At the r2SCAN+rVV10 level, triclinic Bi$_3$In$_2$ (space group P1, triclinic) shows an energy above hull of 114 meV/atom, a cohesive energy of 2.50 eV/atom, a states at Fermi level of 0.48 per eV per atom, an unenhanced Sommerfeld coefficient of 5.65 mJ/(mol K²), a density of 9.04 g/cm³ and a formation energy with spin-orbit coupling of 0.058 eV/atom. According to DFT-r2SCAN, trigonal MgBa$_2$H$_6$ (space group P-3m1, trigonal) has a vibrational entropy (50 K) of 18.0 J/(mol K), a vibrational entropy (100 K) of 48.6 J/(mol K), a vibrational entropy (200 K) of 97.2 J/(mol K), a vibrational entropy (298 K) of 138.6 J/(mol K), a vibrational entropy (600 K) of 245.7 J/(mol K) and a vibrational entropy (1000 K) of 346.5 J/(mol K). At the DFT-r2SCAN level, Y6MnSn2S14 (yttrium manganese tin sulfide) (space group P3, No. 143) shows an isochoric heat capacity (50 K) of 140 J/(mol K), an isochoric heat capacity (100 K) of 320 J/(mol K), an isochoric heat capacity (200 K) of 476 J/(mol K), an isochoric heat capacity (298 K) of 524 J/(mol K), an isochoric heat capacity (600 K) of 561 J/(mol K) and an isochoric heat capacity (1000 K) of 568 J/(mol K). At the PET-MAD, harmonic, at constant volume, on a structure that the potential relaxed and DFT didn't level, La3Rh2Pt (space group P63/mmc) (at: M) shows a harmonic heat capacity at 298 K by a learned potential of 146.4 J/(mol K).